Computed values

orthorhombic In6ScY5 in Immm | DFT (r2SCAN) | interband ε_2 at 0.5 eV: 16 | interband ε_2 at 0.75 eV: 21 | interband ε_2 at 1 eV: 40 | interband ε_2 at 1.25 eV: 42 | interband ε_2 at 1.5 eV: 32 | interband ε_2 at 2 eV: 25
monoclinic CoLaO6RuSr in Pc | r2SCAN+U | La 5d electron count per atom (filled states): 1.2 | occupied La 5d band center relative to the valence band maximum: -3.40 eV | La 4f electron count per atom (filled states): 0.2 | occupied La 4f band center relative to the valence band maximum: -2.39 eV | Co 3d electron count per atom (filled states): 7.1 | occupied Co 3d band center relative to the valence band maximum: -2.85 eV
Pd(111) with a trigonal SiO2(10-10) overlayer | r2SCAN+rVV10 (remark: this method missed its lab check) | zero-frequency relative permittivity of the film's bulk crystal in the out-of-plane direction: 4.51 | optical dielectric constant of the film's bulk crystal along the film normal: 2.43
SmPtGe2 in Immm | DFT (r2SCAN) | D(E_F) with spin-orbit interaction: 0.28 per eV per atom
Y2Ru2Zn3 in C2/m | DFT (r2SCAN) | V/N: 18.8 Å³ per atom
triclinic Br8Hg2InK in P-1 | r2SCAN+rVV10 | formation energy per atom: -0.91 eV/atom
triclinic C12H10Cl2HgN2O4 in P-1 | r2SCAN+rVV10 | lattice vibrational free energy at 50 K: 186 meV/atom | lattice vibrational free energy at 100 K: 184 meV/atom | lattice vibrational free energy at 200 K: 176 meV/atom | lattice vibrational free energy at 298 K: 164 meV/atom | lattice vibrational free energy at 600 K: 106 meV/atom
Na3Pm2AcS6 in C2/m | r2SCAN+rVV10 | b-axis electron effective mass: 0.50 m_0 | m_e* (10° from a*): 0.55 m_0 | electron mass 10° off the c-axis: 0.68 m_0
Ca7NbSi4O17F in Pc, (010) surface, ending in half a plane of O over O, 2 O (out of 3 O), half a plane of O and Si | DFT (r2SCAN) | displacement of surface oxygen atoms away from the middle of the slab: -0.39 angstrom
monoclinic S5Sr6Te in C2/m | evGW@r2SCAN | calculated bandgap: 4.05 eV
orthorhombic Ag3PSe4 in Pmn21, H interstitial defect | r2SCAN, against HSE06's band edges | donor ionization energy: 0.62 eV | deepest defect level measured from the nearest band edge: 0.62 eV | acceptor ionization energy ΔE_A from the valence band edge: 0.79 eV | defect formation energy of interstitial hydrogen in the +1 charge state for E_F at the top of the valence band: 0.82 eV
Hf2GaO in R3m, on the lattice of Ti2GaO | DFT (r2SCAN) | lowest optical-branch frequency at the BZ center (negative for an imaginary mode): 111.4 1/cm
orthorhombic Ba2BiO5Rb in Immm | DFT (r2SCAN) | Rb a-axis RMS displacement at 298 K: 0.179 angstrom | b-axis RMS displacement of Rb at 298 K: 0.152 angstrom | rms displacement of Rb along c at 298 K: 0.134 angstrom | Ba a-axis RMS displacement at 298 K: 0.089 angstrom | b-axis RMS displacement of Ba at 298 K: 0.085 angstrom | rms displacement of Ba along c at 298 K: 0.076 angstrom
monoclinic AsRuSb in P21/c | DFT (r2SCAN) | calculated smallest direct gap: 0.696 eV
SrCuAs in P63/mmc | DFT (r2SCAN) | direction-averaged coefficient of linear thermal expansion (CLTE) at 300 K: 14.6 ppm/K | mean CLTE, 300 K to 1000 K: 15.0 ppm/K | direction-averaged linear thermal expansivity at 300 K from a full quasi-harmonic calculation: 15.7 ppm/K | mode-averaged Grüneisen parameter ⟨γ⟩ at T = 300 K: 1.50 | thermal pressure coefficient at 300 K: 2.7 MPa/K | ΔV_ZP/V_static: 0.45 % of volume
monoclinic AuPd2Y3 in P21/m | DFT (r2SCAN) | Y 4d PDOS at E_F (states/eV/Y atom): 0.85 | Pd 4d PDOS at E_F (states/eV/Pd atom): 0.11 | Au 5d PDOS at E_F (states/eV/Au atom): 0.048
orthorhombic BaNiO5Sm2 in Immm | r2SCAN+U and HSE06 | high-frequency dielectric constant: 4.20 | vibrational part of the static dielectric constant: 22.0 | refractive index (RI): 2.05 | refractive index anisotropy (Δn): 0.041 | below-gap reflectance: 0.118 | electronic contribution to the polarizability: 16.0 Å³ per formula unit
Cu3Au(111)/BeAl2O4(100) stack | r2SCAN+rVV10 with HSE06 band edges (remark: this method failed a lab check: a barrier's change between two metals on one substrate) | electron Schottky barrier: 5.41 eV | hole Schottky barrier: 3.00 eV
ScPd3(110)/InSb(110) stack | r2SCAN+rVV10 with HSE06 band edges (remark: this method failed a lab check: a barrier's change between two metals on one substrate) | electron Schottky barrier: -0.06 eV
tetragonal LaN2Rh2Sr in P-4m2 | DFT (r2SCAN) | reflectance dip wavelength: 600 nm | reflectance at the local minimum of the reflection spectrum: 43 %
rhombohedral BiCaLaTe in R3m, holes in the valence band | r2SCAN with spin–orbit coupling (remark: The undoped crystal's own electrons and holes change the coefficient by 10 μV/K or more up to 10¹⁹ per cm³ at 300 K, up to 10¹⁹ at 600 K and up to 10²⁰ at 900 K, and the second set's often at heavier doping and lower temperature too. Those values, of which some even have their sign reversed, hang on the gap, and on giving electrons and holes the same relaxation time. r2SCAN usually makes a gap too narrow. HSE06 gives these bands a gap of 0.14 eV) | S (900 K, doping 1e+18 cm⁻³): -96 μV/K | S (900 K, doping 1e+19 cm⁻³): -67 μV/K | S (900 K, doping 1e+20 cm⁻³): 125 μV/K | S (900 K, doping 1e+21 cm⁻³): 83 μV/K
HfSe3(101)/Cu2HgSiTe4(103) heterojunction | r2SCAN+rVV10 with HSE06 band edges | valence band offset E_v(HfSe3) − E_v(Cu2HgSiTe4): -0.332 eV | conduction band offset E_c(HfSe3) − E_c(Cu2HgSiTe4): -0.199 eV
SiSe2(110) with a ZnGa2O4(100) overlayer, fit 2 | r2SCAN+rVV10 | minimum atom–atom distance between film and substrate: 2.77 angstrom
monoclinic ordered YSi1.5Ge1.5 in C2/m, superlattice period 2 + 2 | DFT (r2SCAN) | mass per unit volume: 5.017 g/cm3 | average nearest-neighbor distance: 2.537 angstrom | unit cell dimension a: 21.06 angstrom | unit-cell parameter b: 3.944 angstrom | lattice parameter c: 7.651 angstrom | interaxial angle β in the conventional cell: 90.02 deg